Task: estimate the r²SCAN+rVV10, with independent particles result for Os2TaAl in Fm-3m.
Answer: film's extinction coefficient k at 193 nm 2.77, film's refractive index n at 193 nm 1.85 and thickness for an optical density of 3 at 193 nm 38 nm